At the TPSS level, Fe₂CoZn (P4mm) (remark: another spin order may be lower) shows a total magnetic moment of 6.54 μB/formula unit. At the HSE06 level, In5SnSb3Te (P1) shows a total magnetic moment of 0.00 μB/formula unit. According to BEEF-vdW, FeAu₇ (I4/mmm) has a total magnetic moment of 0.00 μB/formula unit. According to PBEsol, Ni7Pd9 (I4/mmm) (remark: doubtful: a reported test of magnetic order or of stability may not show what is said of it; another spin order may be lower) has a total magnetic moment of 8.07 μB/formula unit.